DFT results

compound & symmetry & theory & result \\
\hline
orthorhombic YLu3Zr2P6 & No. 38 & HSE06 hybrid DFT & volume of the conventional unit cell (24 atoms) 485.2 Å³; volume per atom 20.22 Å³ \\
tetragonal FeIr3PtNi3 & No. 115 & PET-OMat-S (machine-learned potential) & volume of the conventional unit cell 103.7 Å³; number of atoms in the cell 8 \\
cubic Pb2AlTaO6 & No. 225 & r2SCAN meta-GGA & volume of the conventional unit cell 483.2 Å³; number of formula units Z 4; volume per atom 12.08 Å³ \\
tetragonal LaMn2F8 & No. 121 & PBE+U & volume of the conventional unit cell (22 atoms) 307.1 Å³ \\
rhombohedral Ni2Pd2As3Te2 & No. 160 & r2SCAN meta-GGA & volume of the conventional unit cell (hexagonal axes) 517.6 Å³; number of formula units Z 3 \\
BaMn2Sb2 & I4/mmm & r2SCAN meta-GGA & volume of the conventional unit cell 281.7 Å³; number of formula units Z 2 \\
TaAl2 & P6222 & GGA-PBEsol & volume of the conventional unit cell (9 atoms) 148.3 Å³; volume per atom 16.47 Å³ \\
CuPt-ordered InGaAs2 & R3m & PET-OMAD-S (machine-learned potential) & volume of the conventional unit cell (hexagonal axes, 12 atoms) 306.1 Å³; volume per atom 25.51 Å³ \\
hexagonal Gd2In & No. 194 & r2SCAN meta-GGA & volume of the conventional unit cell (Z = 2) 172.9 Å³; volume per atom 28.82 Å³ \\
rhombohedral Fe2Se3 & No. 148 & PET-OMat-S (machine-learned potential) & volume of the conventional unit cell (hexagonal axes) 518.5 Å³; number of formula units Z 6 \\
cubic CoTi7N8 & No. 225 & r2SCAN meta-GGA & volume of the conventional unit cell 604.2 Å³; number of atoms in the cell 64 \\
trigonal Sr2H2O2ClBr & No. 156 & GGA-PBEsol & volume of the conventional unit cell 150.0 Å³; number of atoms in the cell 8 \\
Cd2SnS2Te & P3m1 & PET-MAD-S 1.6 (machine-learned potential) & volume of the conventional unit cell (6 atoms) 144.4 Å³; volume per atom 24.06 Å³ \\
orthorhombic ZnInGaO4 & No. 74 & MACE-MPA-0 (machine-learned potential) & volume of the conventional unit cell (Z = 4) 336.3 Å³ \\
Sr2ThS4 & Cmmm & GGA-PBEsol & volume of the conventional unit cell 423.7 Å³; number of atoms in the cell 14; volume per atom 30.27 Å³ \\
SrPdCd4 & F-43m & LAK & volume of the conventional unit cell (24 atoms) 589.1 Å³; volume per atom 24.55 Å³ \\